First-principles data

When rhombohedral VS₂ (space group R-3m) is calculated with r²SCAN+rVV10, the interband ε2 at 3 eV is 5.5 and the interband ε2 at 5 eV is 10.
When rhombohedral Ti₂PTe₂ (space group R-3m) is calculated with r²SCAN+rVV10, the interband ε2 at 3 eV is 19 and the interband ε2 at 5 eV is 7.3.
When HfTi3As2P2 (space group P3m1) is calculated with r²SCAN, the interband ε2 at 3 eV is 16 and the interband ε2 at 5 eV is 9.4.
We ran r²SCAN on Y2MgRh4Ga3 (space group P-4m2) and found that its interband ε2 at 3 eV is 12 and its interband ε2 at 5 eV is 5.6.
When cubic CuAl (space group Pm-3m) is calculated with r²SCAN, the interband ε2 at 3 eV is 10 and the interband ε2 at 5 eV is 5.0.
When hexagonal Ba₅Ga₅Ge (space group P-6m2) is calculated with r²SCAN, the interband ε2 at 3 eV is 16 and the interband ε2 at 5 eV is 4.1.
When monoclinic NiRh₂Se₄ (space group C2/m) is calculated with r²SCAN, the interband ε2 at 3 eV is 12 and the interband ε2 at 5 eV is 6.7.
We ran r²SCAN+rVV10 on tetragonal SrLa₄Se₅ (space group I4/mmm) and found that its interband ε2 at 0.5 eV is 36, its interband ε2 at 0.75 eV is 8.3, its interband ε2 at 1 eV is 4.9, its interband ε2 at 1.25 eV is 2.2, its interband ε2 at 1.5 eV is 1.6 and its interband ε2 at 2 eV is 2.3.
We ran r²SCAN on tetragonal Mo₂IrB₂ (space group P4/mbm) and found that its interband ε2 at 0.5 eV is 29, its interband ε2 at 0.75 eV is 63, its interband ε2 at 1 eV is 44, its interband ε2 at 1.25 eV is 33, its interband ε2 at 1.5 eV is 28 and its interband ε2 at 2 eV is 26.
When monoclinic ZrPdSi₃ (space group P2/m) is calculated with r²SCAN, the interband ε2 at 3 eV is 17 and the interband ε2 at 5 eV is 11.
We ran r²SCAN on hexagonal YAuSi (space group P6₃/mmc) and found that its interband ε2 at 0.5 eV is 33, its interband ε2 at 0.75 eV is 41, its interband ε2 at 1 eV is 28, its interband ε2 at 1.25 eV is 23, its interband ε2 at 1.5 eV is 17 and its interband ε2 at 2 eV is 13.
When Sr2InSn5 (space group Immm) is calculated with r²SCAN, the interband ε2 at 0.5 eV is 94, the interband ε2 at 0.75 eV is 49, the interband ε2 at 1 eV is 47, the interband ε2 at 1.25 eV is 39, the interband ε2 at 1.5 eV is 30 and the interband ε2 at 2 eV is 15.